DFT results

PBEsol, at 300 K with vibrations predicts that Li2LaIn in Fm-3m has a PBEsol volume at 300 K including vibrational effects of 22.21 Å³/atom.

PBEsol, at 300 K with vibrations predicts that Zr8MoTc in P4/m has a PBEsol volume at 300 K including vibrational effects of 20.51 Å³/atom.

PBEsol, at 300 K with vibrations predicts that trigonal Cd1 Tb2 Tl3 in P3m1 has a PBEsol volume at 300 K including vibrational effects of 25.74 Å³/atom.

PBEsol, at 300 K with vibrations predicts that La2CdAl3 in R-3m has a PBEsol volume at 300 K including vibrational effects of 22.80 Å³/atom.